Calculated properties

Formula & Symmetry & System & Functional & Remark & Result \\
\hline
GaInCu$_2$Te$_4$ & I$\bar{4}$2m, no. 121 & mobile electrons & r²SCAN + spin-orbit coupling & The undoped crystal's own electrons and holes change the coefficient by 10 μV/K or more up to 10¹⁸ per cm³ at 300 K, up to 10¹⁹ at 600 K and up to 10¹⁹ at 900 K, and the second set's often at heavier doping and lower temperature too. Those values hang on the gap, and on giving electrons and holes the same relaxation time. r2SCAN usually makes a gap too narrow. HSE06 gives these bands a gap of 0.62 eV & peak thermoelectric power factor per relaxation time at 900 K for a thermopower magnitude of 100 μV/K or more 22 ×10¹⁰ W/(m K² s) \\
Cd$_4$TeS$_3$ & R3m, no. 160 & mobile electrons & r²SCAN + spin-orbit coupling & The undoped crystal's own electrons and holes change the coefficient by 10 μV/K or more up to 10¹⁸ per cm³ at 300 K, up to 10¹⁹ at 600 K and up to 10¹⁹ at 900 K, and the second set's often at heavier doping and lower temperature too. Those values hang on the gap, and on giving electrons and holes the same relaxation time. r2SCAN usually makes a gap too narrow. HSE06 gives these bands a gap of 0.37 eV & peak thermoelectric power factor per relaxation time at 300 K for a thermopower magnitude of 100 μV/K or more 1.1 ×10¹⁰ W/(m K² s); peak thermoelectric power factor per relaxation time at 600 K for a thermopower magnitude of 100 μV/K or more 3.4 ×10¹⁰ W/(m K² s); peak thermoelectric power factor per relaxation time at 900 K for a thermopower magnitude of 100 μV/K or more 6.4 ×10¹⁰ W/(m K² s) \\
HgSnS & P21/m & electrons & r²SCAN + spin-orbit coupling & The undoped crystal's own electrons and holes change the coefficient by 10 μV/K or more up to 10²⁰ per cm³ at 300 K, up to 10²⁰ at 600 K and up to 10²⁰ at 900 K, and the second set's often at heavier doping and lower temperature too. Those values, of which some even have their sign reversed, hang on the overlap, and on giving electrons and holes the same relaxation time. r2SCAN can close a real gap. HSE06 gives these bands no gap & peak thermoelectric power factor per relaxation time at 900 K for a thermopower magnitude of 100 μV/K or more 75 ×10¹⁰ W/(m K² s) \\
GaInO$_2$ & R$\bar{3}$m, no. 166 & hole-type charge carriers & r²SCAN + spin-orbit coupling & The undoped crystal's own electrons and holes change the coefficient by 10 μV/K or more up to 10¹⁹ per cm³ at 300 K, up to 10²⁰ at 600 K and up to 10²⁰ at 900 K, and the second set's often at heavier doping and lower temperature too. Those values hang on the overlap, and on giving electrons and holes the same relaxation time. r2SCAN can close a real gap. HSE06 gives these bands a gap of 0.05 eV & maximum PF/τ at 300 K 5.2 ×10¹⁰ W/(m K² s); maximum PF/τ at 600 K 10 ×10¹⁰ W/(m K² s); maximum PF/τ at 900 K 15 ×10¹⁰ W/(m K² s) \\
BaSr2(PO4)2 & R-3m & holes & HSE06 + spin-orbit coupling & - & maximum PF/τ at 300 K 22 ×10¹⁰ W/(m K² s); maximum PF/τ at 600 K 25 ×10¹⁰ W/(m K² s); maximum PF/τ at 900 K 25 ×10¹⁰ W/(m K² s) \\
Bi$_2$La$_4$O$_9$ & P1, no. 1 & mobile electrons & HSE06 + spin-orbit coupling & - & maximum PF/τ at 300 K 4.9 ×10¹⁰ W/(m K² s); maximum PF/τ at 600 K 9.7 ×10¹⁰ W/(m K² s); maximum PF/τ at 900 K 12 ×10¹⁰ W/(m K² s) \\
HfIn$_3$F$_7$ & Cm, no. 8 & hole-type charge carriers & r²SCAN + spin-orbit coupling & - & maximum PF/τ at 300 K 17 ×10¹⁰ W/(m K² s); maximum PF/τ at 600 K 30 ×10¹⁰ W/(m K² s); maximum PF/τ at 900 K 37 ×10¹⁰ W/(m K² s) \\
GaCa$_3$As$_3$ & Pnma, no. 62 & hole-type charge carriers & r²SCAN + spin-orbit coupling & The undoped crystal's own electrons and holes change the coefficient by 10 μV/K or more up to 10¹⁹ per cm³ at 900 K, and the second set's often at heavier doping and lower temperature too. Those values hang on the gap, and on giving electrons and holes the same relaxation time. r2SCAN usually makes a gap too narrow. HSE06 gives these bands a gap of 0.95 eV & maximum PF/τ at 300 K 3.6 ×10¹⁰ W/(m K² s); maximum PF/τ at 600 K 9.6 ×10¹⁰ W/(m K² s); maximum PF/τ at 900 K 15 ×10¹⁰ W/(m K² s) \\
GaSc$_3$O$_6$ & R$\bar{3}$, no. 148 & mobile electrons & HSE06 + spin-orbit coupling & - & maximum PF/τ at 300 K 15 ×10¹⁰ W/(m K² s); maximum PF/τ at 600 K 21 ×10¹⁰ W/(m K² s); maximum PF/τ at 900 K 25 ×10¹⁰ W/(m K² s) \\
CaHfSiO5 & C2/c & holes & r²SCAN + spin-orbit coupling & - & maximum PF/τ at 300 K 30 ×10¹⁰ W/(m K² s); maximum PF/τ at 600 K 35 ×10¹⁰ W/(m K² s); maximum PF/τ at 900 K 37 ×10¹⁰ W/(m K² s) \\
Ru2As3P & Pm & holes & HSE06 + spin-orbit coupling & - & peak thermoelectric power factor per relaxation time at 300 K for a thermopower magnitude of 100 μV/K or more 7.7 ×10¹⁰ W/(m K² s) \\
alpha-zinc orthophosphate & - & hole-type charge carriers & r²SCAN + spin-orbit coupling & - & maximum PF/τ at 300 K 6.8 ×10¹⁰ W/(m K² s); maximum PF/τ at 600 K 12 ×10¹⁰ W/(m K² s); maximum PF/τ at 900 K 15 ×10¹⁰ W/(m K² s) \\
MgCd3S4 & P-43m & electrons & HSE06 + spin-orbit coupling & - & maximum PF/τ at 300 K 1.8 ×10¹⁰ W/(m K² s); maximum PF/τ at 600 K 5.1 ×10¹⁰ W/(m K² s); maximum PF/τ at 900 K 9.1 ×10¹⁰ W/(m K² s) \\
AlInN$_2$ & Pmc2$_1$, no. 26 & mobile electrons & r²SCAN + spin-orbit coupling & - & maximum PF/τ at 300 K 1.8 ×10¹⁰ W/(m K² s); maximum PF/τ at 600 K 5.0 ×10¹⁰ W/(m K² s); maximum PF/τ at 900 K 8.9 ×10¹⁰ W/(m K² s) \\
double perovskite MgCa$_2$TeO$_6$ & - & mobile electrons & r²SCAN + spin-orbit coupling & - & maximum PF/τ at 300 K 3.1 ×10¹⁰ W/(m K² s); maximum PF/τ at 600 K 8.4 ×10¹⁰ W/(m K² s); maximum PF/τ at 900 K 15 ×10¹⁰ W/(m K² s) \\
anti-K2NiF4-type Bi$_2$Ca$_4$O & - & mobile electrons & HSE06 + spin-orbit coupling & - & peak thermoelectric power factor per relaxation time at 300 K for a thermopower magnitude of 100 μV/K or more 2.6 ×10¹⁰ W/(m K² s); peak thermoelectric power factor per relaxation time at 600 K for a thermopower magnitude of 100 μV/K or more 8.1 ×10¹⁰ W/(m K² s); peak thermoelectric power factor per relaxation time at 900 K for a thermopower magnitude of 100 μV/K or more 32 ×10¹⁰ W/(m K² s) \\
Ru2SbAs3 & Pm & electrons & r²SCAN + spin-orbit coupling & The undoped crystal's own electrons and holes change the coefficient by 10 μV/K or more up to 10¹⁸ per cm³ at 300 K, up to 10¹⁹ at 600 K and up to 10²⁰ at 900 K, and the second set's often at heavier doping and lower temperature too. Those values, of which some even have their sign reversed, hang on the gap, and on giving electrons and holes the same relaxation time. r2SCAN usually makes a gap too narrow. HSE06 gives these bands a gap of 0.64 eV & peak thermoelectric power factor per relaxation time at 300 K for a thermopower magnitude of 100 μV/K or more 10 ×10¹⁰ W/(m K² s) \\
Re$_2$MgSr$_4$O$_{12}$ & R$\bar{3}$m, no. 166 & hole-type charge carriers & r²SCAN + spin-orbit coupling & - & maximum PF/τ at 300 K 24 ×10¹⁰ W/(m K² s); maximum PF/τ at 600 K 35 ×10¹⁰ W/(m K² s); maximum PF/τ at 900 K 38 ×10¹⁰ W/(m K² s) \\
Bi$_4$As$_2$S$_3$ & P$\bar{3}$m1, no. 164 & hole-type charge carriers & HSE06 + spin-orbit coupling & - & maximum PF/τ at 300 K 16 ×10¹⁰ W/(m K² s) \\
NbKS$_2$ & P6$_3$/mmc, no. 194 & hole-type charge carriers & HSE06 + spin-orbit coupling & - & maximum PF/τ at 600 K 19 ×10¹⁰ W/(m K² s); maximum PF/τ at 900 K 35 ×10¹⁰ W/(m K² s) \\
BaZnPb & P63/mmc & electrons & r²SCAN + spin-orbit coupling & The undoped crystal's own electrons and holes change the coefficient by 10 μV/K or more up to 10²¹ per cm³ at 300 K, up to 10²¹ at 600 K and up to 10²¹ at 900 K, and the second set's often at heavier doping and lower temperature too. Those values hang on the overlap, and on giving electrons and holes the same relaxation time. r2SCAN can close a real gap & maximum PF/τ at 300 K 7.1 ×10¹⁰ W/(m K² s); maximum PF/τ at 600 K 24 ×10¹⁰ W/(m K² s); maximum PF/τ at 900 K 40 ×10¹⁰ W/(m K² s) \\
Suzuki-type MgLi$_6$Br$_8$ & - & hole-type charge carriers & r²SCAN + spin-orbit coupling & - & maximum PF/τ at 300 K 14 ×10¹⁰ W/(m K² s); maximum PF/τ at 600 K 29 ×10¹⁰ W/(m K² s); maximum PF/τ at 900 K 40 ×10¹⁰ W/(m K² s) \\
KNa3WO5 & C2/m & electrons & r²SCAN + spin-orbit coupling & The electrons are so heavy that they may hop rather than move in bands, which the calculation assumes & maximum PF/τ at 300 K 10 ×10¹⁰ W/(m K² s); maximum PF/τ at 600 K 11 ×10¹⁰ W/(m K² s); maximum PF/τ at 900 K 11 ×10¹⁰ W/(m K² s) \\
Cu$_2$La$_2$O$_2$SeS & P4mm, no. 99 & hole-type charge carriers & HSE06 + spin-orbit coupling & - & maximum PF/τ at 300 K 8.8 ×10¹⁰ W/(m K² s); maximum PF/τ at 600 K 23 ×10¹⁰ W/(m K² s); maximum PF/τ at 900 K 37 ×10¹⁰ W/(m K² s) \\